| crystal | symmetry | case | functional | result |
|---|---|---|---|---|
| Pt2NiZn (1 0 0) | I4/mmm, no. 139 | 3.9 Å film | PBEsol+DMFT | electronic heat capacity coefficient γ 15.800 mJ/(mol K²) |
| ThAgPO | P4/nmm, no. 129 | - | r²SCAN | vibrational entropy (50 K) 15.6 J/(mol K); vibrational entropy (100 K) 44.0 J/(mol K); vibrational entropy (200 K) 92.0 J/(mol K); vibrational entropy (298 K) 126.0 J/(mol K); vibrational entropy (600 K) 192.0 J/(mol K); vibrational entropy (1000 K) 242.0 J/(mol K) |
| Mg3Rh2AuIn3 | P-62m | - | r²SCAN | energy above hull 58 meV/atom; cohesive energy 3.40 eV/atom; states at Fermi level 0.44 per eV per atom; unenhanced Sommerfeld coefficient 9.27 mJ/(mol K²); density 8.38 g/cm³; formation energy with spin-orbit coupling -0.450 eV/atom |
| Ru2ZnSi2 | P4/mbm | - | r²SCAN | energy above hull 109 meV/atom; cohesive energy 5.11 eV/atom; states at Fermi level 0.36 per eV per atom; unenhanced Sommerfeld coefficient 4.25 mJ/(mol K²); density 7.94 g/cm³ |
| LiAl(PO4)(OH) | P-1, no. 2 | - | r²SCAN | isochoric heat capacity (50 K) 7.2 J/(mol K); isochoric heat capacity (100 K) 35.1 J/(mol K); isochoric heat capacity (200 K) 93.6 J/(mol K); isochoric heat capacity (298 K) 131.4 J/(mol K); isochoric heat capacity (600 K) 183.6 J/(mol K); isochoric heat capacity (1000 K) 204.3 J/(mol K) |
| Cr5Rh6Sb | C2/m, no. 12 | - | r²SCAN | energy above hull 0.0 meV/atom; cohesive energy 4.62 eV/atom; states at Fermi level 0.73 per eV per atom; unenhanced Sommerfeld coefficient 20.8 mJ/(mol K²); density 9.77 g/cm³; formation energy with spin-orbit coupling -0.226 eV/atom |
| Be3Mn4Si3O12S | P-43n | - | r2SCAN+U | vibrational entropy (50 K) 18 J/(mol K); vibrational entropy (100 K) 80 J/(mol K); vibrational entropy (200 K) 225 J/(mol K); vibrational entropy (298 K) 356 J/(mol K); vibrational entropy (600 K) 665 J/(mol K); vibrational entropy (1000 K) 934 J/(mol K) |
| Ca2Rh5Ga2Si | P4/mbm, no. 127 | - | r²SCAN | energy above hull 82 meV/atom; cohesive energy 4.87 eV/atom; states at Fermi level 0.26 per eV per atom; unenhanced Sommerfeld coefficient 6.0 mJ/(mol K²); density 7.94 g/cm³ |
| Y2Co12B7 | P-6 | - | r²SCAN | energy above hull 146 meV/atom; cohesive energy 5.36 eV/atom; states at Fermi level 0.64 per eV per atom; unenhanced Sommerfeld coefficient 31.7 mJ/(mol K²); density 7.73 g/cm³ |
| Sc5CoGa4 (1 1 0) | P4/mmm, no. 123 | 4.5 Å film | PBEsol+DMFT | electronic heat capacity coefficient γ 20.64 mJ/(mol K²) |
| Cu2HfTe2Se | C2/m | - | r²SCAN | vibrational entropy (50 K) 33.6 J/(mol K); vibrational entropy (100 K) 94.2 J/(mol K); vibrational entropy (200 K) 181.8 J/(mol K); vibrational entropy (298 K) 238.8 J/(mol K); vibrational entropy (600 K) 341.4 J/(mol K); vibrational entropy (1000 K) 417.0 J/(mol K) |
| Mg2HgZnSe4 | I-42m, no. 121 | - | r2SCAN+rVV10 | vibrational entropy (50 K) 52.8 J/(mol K); vibrational entropy (100 K) 121.6 J/(mol K); vibrational entropy (200 K) 228.0 J/(mol K); vibrational entropy (298 K) 300.8 J/(mol K); vibrational entropy (600 K) 435.2 J/(mol K); vibrational entropy (1000 K) 536.0 J/(mol K) |